{"formula": "RbTlLiMnH6", "sg": "P3m1", "xc": "r²SCAN", "remark": "another spin order may be lower", "magnetic moment per formula unit [μB]": 2.0}
{"formula": "LaVF7", "sg": "Pmmn", "xc": "r2SCAN+U+rVV10", "magnetic moment [μB/formula unit]": 0.00}